Computed values

formula & space group & method & result \\
\hline
MgYNi$_{2}$Si$_{2}$ & P$\bar{3}$m1, no. 164 & DFT (r2SCAN) & volume per atom 15.6 Å^3/atom \\
Ca$_{3}$Mn$_{2}$O$_{7}$ & Cmcm, no. 63 & r2SCAN+U shifted to the HSE06 gap & long-wavelength refractive index 2.33; ε$_{∞}$ 5.45; optical constant n at 589 nm 2.51; zero-frequency electronic birefringence Δn(0) 0.039; birefringence Δn at 589 nm 0.101; direct absorption edge (α = 1 μm⁻¹) 2.83 eV \\